## InAl4Sb5 in Cm
DFT-LDA results
unit cell volume: 587.9 Å³
number of formula units Z: 2
volume per atom: 29.39 Å³